DFT results

Ba3Sc2TeO9 [P63mc] / r²SCAN / G: 51.0 GPa / elastic modulus: 133 GPa / negative ratio of transverse to axial strain: 0.31 / theoretical density: 5.86 g/cm³ / bulk modulus under hydrostatic loading: 114 GPa / universal elastic anisotropy index: 1.1
TeO2 [I-42d, tetragonal] / r2SCAN+D4 / magnetic moment: 0.00 μ_B/atom
Pb2SeTe, sheet / GGA-PBEsol / calculated minimum direct band gap: 0.939 eV
Rb3HgMn2Cl9 [P-3m1, trigonal] / HSE06 / calculated minimum direct band gap: 2.85 eV / calculated fundamental gap including spin–orbit effects: 2.78 eV
CsRbSiSe3 [C2/m, monoclinic] / HSE06 / calculated bandgap: 3.07 eV
B1 CaO, +1% biaxial strain parallel to (110) / r²SCAN / frequency of the lowest Γ-point optical mode (negative values denote imaginary frequencies): 267.2 cm^-1
GeSbS [Pnna, orthorhombic], temperature: 600 K / r2SCAN+rVV10 / κ_L ∥ a (within one 100 nm grain): 1.1 W/m-K / lattice thermal conductivity κ_L of an individual 100 nm crystallite along the b axis: 1.1 W/m-K / single-grain lattice thermal conductivity κ_l (c axis, 100 nm grain): 0.22 W/m-K
La3Y2Bi3 [P63/mcm, hexagonal] / r2SCAN+rVV10 / shortest La–Bi bond length: 3.26 Å / Y–Y nearest-neighbor distance: 3.31 Å
Na3CeSn2S6 [C2/m, monoclinic] / r²SCAN / mean net atomic charge of Na from Bader analysis: 0.86 e / mean net atomic charge of Ce from Bader analysis: 1.93 e / mean net atomic charge of Sn from Bader analysis: 1.26 e / mean net atomic charge of S from Bader analysis: -1.17 e
Co4Rh4IrBe3 [P4/mmm, tetragonal], double counting: fixed, bands: r2scan, kelvin: 600 / r2SCAN+DMFT at 600 K with a fixed double counting / magnetic-ion share of the DMFT DOS at the gap edge where that share is smaller (0 if gapless or if a wide band sets the gap): 0.00 %
TiSn9O20 [C2/m], Pm on Sn's site, site 4i at 0.2 0 0.2, in the growth that favours it most / r2SCAN with HSE06 band edges (remark: further charges may be stable) / formation energy with the Fermi level at midgap: 2.37 eV
Cr4OF11 [P1, triclinic] / r2SCAN+U / energy above the convex hull: 61 meV/atom / theoretical density: 3.92 g/cm³
BiSnSe2I [P21/m] / r2SCAN+rVV10 / electric field gradient V_zz at Bi: 6.55 ×10²¹ V/m² / Bi quadrupolar asymmetry parameter η_Q: 0.57 / modulus of the bismuth nuclear quadrupole coupling e²Qq/h: 66.8 MHz / highest zero-field quadrupole resonance frequency of the Bi nuclei: 10.8 MHz / electric field gradient V_zz at Sn: 13.2 ×10²¹ V/m² / Sn quadrupolar asymmetry parameter η_Q: 0.83
ZrTiB4 [P6/mmm, hexagonal] / GGA-PBEsol / (ρλ)_c: 30.27 10⁻¹⁶ Ω m²
La5Ga2P [Pnma, orthorhombic] / r²SCAN / calculated bandgap: 0.00 eV
La2RuIn8 [P4/mmm, tetragonal] / r²SCAN / free-carrier plasma frequency: 3.95 eV / square root of the mean-square Fermi velocity: 6.28 ×10⁵ m/s / product of electrical resistivity ρ and carrier mean free path λ: 21.0 ×10⁻¹⁶ Ω m² / smallest principal plasma frequency: 3.02 eV / ω_p,max: 4.33 eV / product of bulk resistivity and mean free path (ρ_0λ) along the optimal axis: 17.6 ×10⁻¹⁶ Ω m²